Hf3RhIr2 (P4/mmm, #123) was studied in r²SCAN, where its λ_dip (reflectance) equals 490 nm and its dip reflectivity R_dip equals 31 %. Ti2Rh3Zn (P-3m1, #164) was studied in r²SCAN, where its λ_dip (reflectance) equals 650 nm and its dip reflectivity R_dip equals 47 %. La2Co3 (P-3m1) was studied in r2SCAN+rVV10, where its λ_dip (reflectance) equals 500 nm and its dip reflectivity R_dip equals 52 %. BaInBi4 (F-43m, #216) was studied in r2SCAN+rVV10, where its λ_dip (reflectance) equals 620 nm and its dip reflectivity R_dip equals 60 %. La4RuSn2 (C2/m) was studied in r²SCAN, where its λ_dip (reflectance) equals 570 nm and its dip reflectivity R_dip equals 48 %. ordered Hf0.75Zr0.25Ir3 (P4/mmm, #123) was studied in r²SCAN, where its λ_dip (reflectance) equals 460 nm and its dip reflectivity R_dip equals 45 %. Cs2PdAt6 (Fm-3m) was studied in r2SCAN+rVV10, where its λ_dip (reflectance) equals 560 nm and its dip reflectivity R_dip equals 5 %. Within r²SCAN, Ta2Pt9Cu (P4/mmm, #123) is found to have a λ_dip (reflectance) of 630 nm and a dip reflectivity R_dip of 58 %. Within r²SCAN, Sc5Pb3 (P63/mcm, #193) is found to have a λ_dip (reflectance) of 400 nm and a dip reflectivity R_dip of 36 %. BaSn3Ge (Cm, #8) was studied in r²SCAN, where its λ_dip (reflectance) equals 450 nm and its dip reflectivity R_dip equals 59 %. Within r²SCAN, Ag3Ni2O4 (P63/mmc, #194) is found to have a λ_dip (reflectance) of 520 nm and a dip reflectivity R_dip of 30 %. Within r²SCAN, SrYAuSi3 (Fmmm, #69) is found to have a λ_dip (reflectance) of 420 nm and a dip reflectivity R_dip of 42 %.